First-principles data

Compound; Symmetry; System; Functional; Calculated Eg [eV]
BP₀.₂₃₈As₀.₇₆₂O₄; I4̄; random substitutional alloy; HSE06 hybrid DFT; 7.08